{"formula": "SrPdCd2", "sg": "Cmcm", "xc": "r2SCAN", "vibrational entropy (50 K) [J/(mol K)]": 33.2, "vibrational entropy (100 K) [J/(mol K)]": 83.2, "vibrational entropy (200 K) [J/(mol K)]": 146.4, "vibrational entropy (298 K) [J/(mol K)]": 184.8, "vibrational entropy (600 K) [J/(mol K)]": 254.0, "vibrational entropy (1000 K) [J/(mol K)]": 304.8}